DFT results

As2 Co1 Li6 [P6̄2m]
functional: DFT-PBEsol
conventional cell volume (9 atoms): 129.1 Å³
volume per atom: 14.34 Å³

MoPtNiAl3 [Amm2]
functional: PET-OMat-S (machine-learned potential)
unit-cell volume (Z = 2): 168.5 Å³
volume per atom: 14.04 Å³

UV2O7(SeO3) [P-1]
functional: r2SCAN+rVV10
unit cell volume: 413.8 Å³
number of formula units Z: 2

Ba1 Cu2 Ge1 S4 [P3₁21]
functional: DFT (r2SCAN)
conventional cell volume: 518.4 Å³
number of formula units Z: 3

As1 In4 P3 [P3m1]
functional: GFN1-xTB (tight binding)
volume of the conventional unit cell: 215.7 Å³
number of formula units Z: 1

B2 Mn1 Mo2 [P4/mbm]
functional: DFT (r2SCAN)
conventional cell volume: 106.6 Å³
number of formula units Z: 2
volume per atom: 10.66 Å³

zinc blende BeTe
functional: DFT-PBE
unit cell volume (8 atoms): 181.8 Å³

Ge1 P1 Te2 Y4 [P2/m]
functional: DFT-PBEsol
cell volume V (Z = 1): 205.6 Å³
volume per atom: 25.71 Å³

As1 Cs1 S3 [P2₁]
functional: r2SCAN+rVV10
unit cell volume (Z = 2): 296.6 Å³
volume per atom: 29.66 Å³

Ba1 O3 Zr1 [Imma]
functional: DFT-PBEsol
volume of the unit cell (20 atoms): 291.9 Å³

Ba1 O6 Sb2 [P3̄1m]
functional: DFT-PBEsol
cell volume V: 143.2 Å³
number of atoms in the cell: 9

Al1 In3 O6 [R3]
functional: DFT-PBE
cell volume (hexagonal axes): 358.3 Å³
number of formula units Z: 3